BaCu₂Si₂ in Cmcm by DFT-r2SCAN => ρλ along the worst axis 28.6 ×10⁻¹⁶ Ω m²
Fr₂RbPbF₆ in Fm3̄m by DFT-r2SCAN => magnetization M 0.00 μB/atom
chalcopyrite ZnSiSb₂ by r2SCAN+rVV10 with the gap of HSE06, with independent particles => k_film(193 nm) 2.56, real part of the film's complex refractive index at 193 nm 1.16
Sr₅Rh₁₄B₁₀ in Fmmm by DFT-r2SCAN => imaginary part of the interband dielectric function at 3 eV 11, imaginary part of the interband dielectric function at 5 eV 7.2
Pb₀.₇₅₆Zn₀.₂₄₄Se in Fm3̄m, random solid solution by DFT-HSE06 (remark: The cell didn't keep the structure that is given, since its atoms moved up to 1.0 Å from their sites, so its values are those of a distorted form) => computed band gap in the presence of spin-orbit coupling 1.01 eV
Ca₂Mg₂Pd₁₅ in R3̄m by DFT-r2SCAN => ρλ along the worst axis 15.4 ×10⁻¹⁶ Ω m²
RbGd₂AgS₄ in Cmcm by r2SCAN+rVV10 => heat of formation -1.83 eV/atom
orthorhombic YFeO3 in Pnma by r2SCAN+U => 11 component of the elastic stiffness tensor in Voigt notation 328 GPa, 12 component of the elastic stiffness tensor in Voigt notation 145 GPa, 13 component of the elastic stiffness tensor in Voigt notation 145 GPa, 22 component of the elastic stiffness tensor in Voigt notation 282 GPa, 23 component of the elastic stiffness tensor in Voigt notation 127 GPa, 33 component of the elastic stiffness tensor in Voigt notation 306 GPa
BaSr₃Pd in Pm3̄m by DFT-r2SCAN => unscreened free-carrier plasma energy ħω_p 2.65 eV, lowest-energy plasmon 4.94 eV, width of the transparent window on the high-energy side of the plasmon 0.00 eV, LSPR quality factor −ε′/ε″ (λ = 633 nm) 0.42, solar energy absorption of an opaque layer 43 %, visible light transmittance of a 10 nm film 48 %
Fm-3m CoSi2(111) on Cmcm InVO4(010) by r2SCAN+rVV10 => closest atomic contact across the interface 1.70 Å, interface dipole Δ -2.29 eV
P-4m2 AlInAs2(112) [zincblende (110)] on Fd-3m Ge(110), fit 2 by r2SCAN+rVV10 with dielectric-dependent hybrid r2SCAN band edges (remark: not checked against measurements) => ΔE_v (film relative to the substrate) -0.81 eV, ΔE_c (film relative to the substrate) 0.17 eV
SrSc₂S₄ in Pnma, Sc vacancy defect, Wyckoff site 4c, atomic coordinates 0.06, 0.25, 0.39 by DFT-HSE06 => (+3/+1) charge transition level above the VBM 0.15 eV, (+3/+1) charge transition level below the CBM 2.18 eV, (+1/-1) charge transition level above the VBM 0.77 eV, (+1/-1) charge transition level below the CBM 1.57 eV, (-1/-3) charge transition level above the VBM 1.15 eV, (-1/-3) charge transition level below the CBM 1.18 eV
MgMn₅I₁₂ in C2/m by r2SCAN+U+rVV10 => absolute difference between majority- and minority-spin VBM energies 0.16 eV, fully spin-polarised energy range at the bottom of the conduction band 0.15 eV
KAu₅ in P6/mmm by DFT-r2SCAN => T_c assuming an effective Coulomb repulsion μ* of 0.10 0.00 K, T_c assuming an effective Coulomb repulsion μ* of 0.16 0.00 K
Y₃Rh₂Ga in P4/mmm by DFT-r2SCAN => volume 20.9 Å³ per atom
Ba2CaF6 in Immm, Y on Ba's site, in the growth that favours it most by r2SCAN with HSE06 band edges => ΔH_f (E_F = E_VBM + E_g/2) -2.80 eV
bcc Ta(110) deposited on rhombohedral RbLaS₂(0001) by r2SCAN+rVV10 with HSE06 band edges (remark: this method failed a lab check: a barrier's change between two metals on one substrate) => Schottky barrier height for electrons 3.08 eV, Schottky barrier height for holes 0.344 eV
Ba₂BiSb₂ in P4/mbm by r2SCAN+rVV10 => electric field gradient (EFG) V_zz at barium nuclei 5.64 ×10²¹ V/m², asymmetry parameter of the electric field gradient at Ba 0.06, Ba quadrupolar coupling magnitude 32.2 MHz, highest Ba NQR frequency 16.1 MHz, electric field gradient (EFG) V_zz at bismuth nuclei -111 ×10²¹ V/m², asymmetry parameter of the electric field gradient at Bi 0.00
Ir₂Si₃Te₃ in R3̄ by RPBE (remark: −0.11 eV on another face) => RPBE ΔE_ads(*H) -0.46 eV
Ba₄SrGe₂N₆ (111̄) surface in Cc by DFT-r2SCAN => surface energy γ 0.67 J m⁻²
TiSnSe2Te2 in P2/m by r2SCAN+D3(BJ) => lattice constant a 6.407 Å, unit-cell edge length b 3.734 Å, c lattice constant 6.905 Å, ρ 5.830 g/cm³, mean distance to the closest neighbouring atom 2.685 Å, cell angle beta (conventional cell) 91.70 deg
Be₂PN₃ in Cmc2₁, S dopant on a N site, site multiplicity 8, Wyckoff letter b, coordinates 0.16, 0.17, 0.38 by r2SCAN with HSE06 band edges => full width at half maximum of the emission band at 300 K for hole capture at charge 0 0.94 eV
FeN in F-43m, (110) surface, ending in FeN over FeN by DFT-r2SCAN => change in distance of the outermost Fe atoms from the slab midplane on relaxation -0.17 Å, change in distance of the outermost N atoms from the slab midplane on relaxation -0.04 Å
LaPt₅Ga₂ in Immm by DFT-r2SCAN => mean imaginary dielectric constant ε₂ due to interband transitions at wavelengths of 800 to 2500 nm 33
barium orthotitanate in P2₁/c, Ba vacancy defect, 4e Wyckoff site, (x, y, z) = (0.31, 0.16, 0.07) by DFT-HSE06 (remark: further charges may be stable) => (+2/+1) charge transition level above the VBM 0.58 eV, (+2/+1) charge transition level below the CBM 5.18 eV, (+1/0) charge transition level above the VBM 0.91 eV, (+1/0) charge transition level below the CBM 4.85 eV, (0/-2) charge transition level above the VBM 1.14 eV, (0/-2) charge transition level below the CBM 4.62 eV
TiV₂Fe in Immm by DFT-r2SCAN => electric field gradient (EFG) V_zz at titanium nuclei 1.52 ×10²¹ V/m², asymmetry parameter of the electric field gradient at Ti 0.09, Ti quadrupolar coupling magnitude 9.07 MHz, highest Ti NQR frequency 1.94 MHz, electric field gradient (EFG) V_zz at vanadium nuclei -1.63 ×10²¹ V/m², asymmetry parameter of the electric field gradient at V 0.26
ZnGa2Te4 in I-42m, at 600 K by r2SCAN+rVV10 => force from third-order IFCs as % of that from second-order IFCs at classical thermal displacements 27, percentage contribution of four-phonon processes to the scattering of heat-carrying phonons 15, coherence contribution to lattice thermal conductivity in percent 3
Ni₂CuSi₄ in R3̄m by DFT-r2SCAN => C_abs/V of a small sphere in water (400–700 nm) 14 μm²/μm³, C_abs/V of a small sphere in water (700–1350 nm) 6.6 μm²/μm³
Ba₅O₄ in Immm by r2SCAN+rVV10 => ρ 5.76 g/cm³, energy relative to competing phases 59 meV per atom, cohesive energy of the solid 4.96 eV/atom, DOS at the Fermi level 0.34 per eV per atom
Zr₄Co₄AlGa in C2/m by DFT-PBEsol => volume 15.4 Å³ per atom
Mg₃MnTe₄ in Pmn2₁ by r2SCAN+rVV10 => hydrostatic pressure coefficient of the energy gap -31.6 meV/GPa, computed band gap volume deformation potential 1.26 eV, computed slope of the minimum direct gap vs. ln(V/V_0) 1.21 eV, slope of ln(magnetic moment) vs. ln(volume) 0.03, modulus of hydrostatic compression 39.7 GPa
sodium zinc arsenate in P6₃ by DFT-r2SCAN => m_e* (DOS) 0.42 m_0, effective density of states in the conduction band at 300 K 6.8e+18 cm⁻³, spacing of the two lowest CBs 1.80 eV, hole effective mass m_p* 8.9 m_0, effective hole mass for density of states calculations 14 m_0, effective density of states in the valence band at 300 K 1.3e+21 cm⁻³